Calculated properties

[r2SCAN+rVV10] BaCuSrZn in R3m, No. 160 (remark: metallic, and in good metals electrons carry most of the heat): Wiedemann–Franz estimate of the electron thermal conductivity in r2SCAN at 300 K = 20 W/mK, bulk-to-shear modulus ratio = 2.75, vl = 2.61 km s⁻¹, sound velocity vT (shear mode) = 1.29 km s⁻¹, average sound velocity = 1.45 km s⁻¹, Debye temperature = 133 K, κ_min = 0.27 W/mK